DFT results

r2SCAN+rVV10 predicts that C₁₀H₇O₅W (No. 2) has a calculated SOC-corrected minimum direct gap of 2.16 eV.
HSE gives Mo4 Ta1 W5 (No. 123) ((001)-plane biaxial strain: +3%) a calculated band gap Eg of 0.00 eV.
MS-PBEl predicts that Au1 Ga2 La1 (No. 166) has a mean atomic volume of 22.1 Å³ per atom.
HSE06 + spin-orbit coupling gives the In₀.₃₁₂₅Ga₀.₆₈₇₅As₀.₀₆₂₅Sb₀.₉₃₇₅–In₀.₅Al₀.₅As₀.₅₆₂₅Sb₀.₄₃₇₅ heterointerface, strained to GaSb (001) a conduction band lineup (In₀.₅Al₀.₅As₀.₅₆₂₅Sb₀.₄₃₇₅ measured from In₀.₃₁₂₅Ga₀.₆₈₇₅As₀.₀₆₂₅Sb₀.₉₃₇₅) of 0.102 eV, a valence band lineup (In₀.₃₁₂₅Ga₀.₆₈₇₅As₀.₀₆₂₅Sb₀.₉₃₇₅ measured from In₀.₅Al₀.₅As₀.₅₆₂₅Sb₀.₄₃₇₅) of 0.577 eV, a calculated bandgap of In₀.₃₁₂₅Ga₀.₆₈₇₅As₀.₀₆₂₅Sb₀.₉₃₇₅ of 0.311 eV and a calculated bandgap of In₀.₅Al₀.₅As₀.₅₆₂₅Sb₀.₄₃₇₅ of 0.990 eV.
r2SCAN+rVV10 gives Ba2 Br8 Pa1 (No. 12) a mean atomic volume of 40.0 Å³ per atom.
r2SCAN+rVV10 gives Br2 C1 Sc2 (No. 164) an in-plane (ab) electron effective mass of 0.44 m_e and a c-axis electron effective mass of 4.0 m_e.
r2SCAN+rVV10 predicts that Ce1 Cs1 Ni1 S3 (No. 63) has a calculated smallest direct gap of 0.50 eV.
HSE predicts that Ge1 Ru4 Si3 (No. 146) (-2.4% uniaxial deformation along [11̄00]) has a length of lattice vector c of 8.287 Å, a ρ of 8.954 g cm⁻³, a mean distance to the closest neighbouring atom of 2.370 Å, a shortest center-to-vertex distance in the Ge coordination polyhedron of 2.415 Å, a maximum first-shell Ge–neighbour separation r_max of 2.983 Å and a ⟨ε⊥⟩ of 0.671 %.
HSE predicts that RuCo2Al3 (P4/mmm) has a formation energy from the elements of -0.58 eV per atom.
r²SCAN predicts that Na₂IrF₆ (sodium hexafluoroiridate(IV)) (No. 136) has a NV (300 K) of 7.6e+20 cm⁻³, an energy separation to the next valence band of the same spin of 0.00 eV and a magnitude of the VBM offset between spin channels of 0.30 eV.
r²SCAN gives PdO₂ (palladium dioxide) (No. 58) a mean Bader basin volume V_Bader of Pd of 10.8 Å3 and a mean Bader basin volume V_Bader of O of 10.2 Å3.
vdW-DF3-opt1 gives fluorite-type cobalt disilicide a density of states N(E) averaged over approximately EF ± 0.4 eV of 0.354 states/eV per atom.
r²SCAN predicts that C5 Ta3 W2 (No. 166) has a ρ of 14.85 g cm⁻³, a mean distance to the closest neighbouring atom of 2.202 Å, a unit cell dimension a of 3.131 Å, a length of lattice vector c of 38.36 Å and an average of the 6 shortest interatomic distances from the Ta site of 2.227 Å.
r²SCAN predicts that Os in the Al matrix (T = 600 K) has a grain-boundary segregation free energy ΔG_seg of -0.464 eV, an E_seg,min of -0.595 eV and a volume misfit of the solute atom of -7.95 Å3.
r²SCAN gives Ba1 Br1 F5 Pb2 (No. 129) a Δa/a0 in percent at a ΔV/V0 of 1% of 0.25 and a per cent change in c-axis length for a unit-cell volume change of 1 per cent of 0.50.
DD-RSH-CAM predicts that the yttrium self-interstitial in O6 Sc1 Y3 (No. 206) (remark: further charges may be stable) has a (+3/+2) charge transition level above the VBM of 4.50 eV, a (+3/+2) charge transition level below the CBM of 2.22 eV, a (+2/+1) charge transition level above the VBM of 5.49 eV and a (+2/+1) charge transition level below the CBM of 1.24 eV.